First-principles data

cubic NiS (nickel sulphide) (space group Fm-3m, no. 225) by r2SCAN, quasi-harmonic to first order, at constant pressure, with the electrons' part, if any => heat capacity at constant pressure at 300 K by r2SCAN 47.2 J/(mol K) [experiment: NiS (phase not stated): heat capacity = 47.11 J/(mol K) (298 K)]
rhombohedral Cu2Ga3O6Rb (space group R-3m, no. 166) by r2SCAN, quasi-harmonic to first order, at constant pressure, with the electrons' part, if any => heat capacity at constant pressure at 300 K by r2SCAN 241 J/(mol K)
rhombohedral Ge4Hf8PdTe8 (space group R-3m, no. 166) by r2SCAN, quasi-harmonic to first order, at constant pressure, with the electrons' part, if any => heat capacity at constant pressure at 300 K by r2SCAN 517 J/(mol K)
TiN (titanium(III) nitride) by r2SCAN, quasi-harmonic to first order, at constant pressure, with the electrons' part, if any => heat capacity at constant pressure at 300 K by r2SCAN 37.8 J/(mol K) [experiment: heat capacity = 37.07 J/(mol K) (rock-salt, 298 K)]
GaAsO4 (space group P21/c) by r2SCAN, quasi-harmonic to first order, at constant pressure, with the electrons' part, if any => heat capacity at constant pressure at 300 K by r2SCAN 105.0 J/(mol K) [experiment: GaAsO4 (P3121): heat capacity = 118.26 J/(mol K) (298 K)]
cubic Co2SiTi (space group Fm-3m, no. 225) by r2SCAN, quasi-harmonic to first order, at constant pressure, with the electrons' part, if any => heat capacity at constant pressure at 300 K by r2SCAN 89.6 J/(mol K)
AlB2-type yttrium diboride (YB2) by r2SCAN, quasi-harmonic to first order, at constant pressure, with the electrons' part, if any => heat capacity at constant pressure at 300 K by r2SCAN 55.5 J/(mol K)
tetragonal Cu2Ge2Y (space group I4/mmm, no. 139) by r2SCAN, quasi-harmonic to first order, at constant pressure, with the electrons' part, if any => heat capacity at constant pressure at 300 K by r2SCAN 122.0 J/(mol K)
tetragonal GeO8Zr3 (space group I-42m, no. 121) by r2SCAN, quasi-harmonic to first order, at constant pressure, with the electrons' part, if any => heat capacity at constant pressure at 300 K by r2SCAN 222 J/(mol K)
Al2Sn4O11 (space group P-1) by r2SCAN+rVV10, quasi-harmonic to first order, at constant pressure, with the electrons' part, if any => heat capacity at constant pressure at 300 K by r2SCAN 303 J/(mol K)
Cs2SnSe2S (space group C2/m) by r2SCAN+rVV10, quasi-harmonic to first order, at constant pressure, with the electrons' part, if any => heat capacity at constant pressure at 300 K by r2SCAN 148.2 J/(mol K)
Ti5Te4 (space group I4/m) by r2SCAN, quasi-harmonic to first order, at constant pressure, with the electrons' part, if any => heat capacity at constant pressure at 300 K by r2SCAN 221.4 J/(mol K)
X2-scandium monosilicate (Sc2SiO5) by r2SCAN, quasi-harmonic to first order, at constant pressure, with the electrons' part, if any => heat capacity at constant pressure at 300 K by r2SCAN 139.2 J/(mol K)
tetragonal Cu4O5Pd (space group P42/m, no. 84) by r2SCAN, quasi-harmonic to first order, at constant pressure, with the electrons' part, if any => heat capacity at constant pressure at 300 K by r2SCAN 197 J/(mol K)
cubic Al16Sb15Te (space group I-43m, no. 217) by r2SCAN, quasi-harmonic to first order, at constant pressure, with the electrons' part, if any => heat capacity at constant pressure at 300 K by r2SCAN 736 J/(mol K)
rhombohedral B2O6VZr (space group R-3, no. 148) by r2SCAN, quasi-harmonic to first order, at constant pressure, with the electrons' part, if any => heat capacity at constant pressure at 300 K by r2SCAN 159 J/(mol K)
orthorhombic Hf3ORh (space group Cmcm, no. 63) by r2SCAN, quasi-harmonic to first order, at constant pressure, with the electrons' part, if any => heat capacity at constant pressure at 300 K by r2SCAN 120.0 J/(mol K)
tetragonal PtTi2 (space group I4/mmm, no. 139) by r2SCAN, quasi-harmonic to first order, at constant pressure, with the electrons' part, if any => heat capacity at constant pressure at 300 K by r2SCAN 72.0 J/(mol K)
L21 AlNi2Sc by r2SCAN, quasi-harmonic to first order, at constant pressure, with the electrons' part, if any => heat capacity at constant pressure at 300 K by r2SCAN 95.2 J/(mol K)
L12 GeNi3 by r2SCAN, quasi-harmonic to first order, at constant pressure, with the electrons' part, if any => heat capacity at constant pressure at 300 K by r2SCAN 96.0 J/(mol K)
tetragonal CCoY (space group P42/mmc, no. 131) by r2SCAN, quasi-harmonic to first order, at constant pressure, with the electrons' part, if any => heat capacity at constant pressure at 300 K by r2SCAN 61.2 J/(mol K)
Zn3V2O8 (space group Cmce) by r2SCAN, quasi-harmonic to first order, at constant pressure, with the electrons' part, if any => heat capacity at constant pressure at 300 K by r2SCAN 250 J/(mol K)
orthorhombic Pd2Zn (space group Pnma, no. 62) by r2SCAN, quasi-harmonic to first order, at constant pressure, with the electrons' part, if any => heat capacity at constant pressure at 300 K by r2SCAN 74.4 J/(mol K)
monoclinic N12Nb7Ti (space group Pm, no. 6) by r2SCAN, quasi-harmonic to first order, at constant pressure, with the electrons' part, if any => heat capacity at constant pressure at 300 K by r2SCAN 364 J/(mol K)